Computed values

TiSiO4 (P2/c)
functional: SevenNet-l3i5 (machine-learned potential)
cell volume V: 121.5 Å³
number of formula units Z: 2

monoclinic FeNi₇Pd₂ (P2/m, #10)
functional: r2SCAN meta-GGA
conventional cell volume: 116.8 Å³
number of formula units Z: 1
volume per atom: 11.68 Å³

B2 CdSc
functional: rev-vdW-DF2
unit cell volume: 43.62 Å³
number of formula units Z: 1

orthorhombic Ga₄Ni₈Sc₂TaZr (Imm2, #44)
functional: PET-OMat-S (machine-learned potential)
unit cell volume: 459.3 Å³
number of formula units Z: 2

monoclinic Ge₈SSe₇ (Pm, #6)
functional: DFT-LDA
conventional cell volume: 337.4 Å³
number of formula units Z: 1

monoclinic CuNaS₂ (P2₁/c, #14)
functional: r2SCAN+rVV10
unit cell volume (16 atoms): 313.0 Å³
volume per atom: 19.56 Å³

tetragonal Ge₃O₈Si (P4̄m2, #115)
functional: SevenNet-0 (machine-learned potential)
cell volume V (12 atoms): 241.7 Å³
volume per atom: 20.14 Å³

tetragonal Al₄Co₆MoTi (I4/mmm, #139)
functional: DFT (PBEsol)
unit cell volume: 280.3 Å³
number of atoms in the cell: 24
volume per atom: 11.68 Å³

monoclinic GeRu₂Si (P2₁, #4)
functional: DFT (PBE)
conventional cell volume (8 atoms): 111.7 Å³

rhombohedral InN₂Y (R3̄m, #166)
functional: SevenNet-l3i5 (machine-learned potential)
cell volume (hexagonal axes, 12 atoms): 165.7 Å³

trigonal O₆SrTa₂ (P3̄1m, #162)
functional: r2SCAN+rVV10
cell volume V: 127.9 Å³
number of formula units Z: 1

tetragonal O₄RuW (I4₁md, #109)
functional: r2SCAN meta-GGA
unit-cell volume (Z = 4): 262.0 Å³

Bi2Ti5Sn17O48 (C2)
functional: r2SCANh
volume of the conventional unit cell: 1708 Å³
number of atoms in the cell: 144

cubic GaIn₃O₆ (Ia3̄, #206)
functional: r2SCAN meta-GGA
volume of the conventional unit cell: 980.8 Å³
number of formula units Z: 8
volume per atom: 12.26 Å³

Sn2Ge3S5 (Immm)
functional: r2SCAN meta-GGA
cell volume: 431.8 Å³
number of formula units Z: 2

tetragonal Ag₂Ti (I4/mmm, #139)
functional: DFT (PBEsol)
unit-cell volume (Z = 2): 98.64 Å³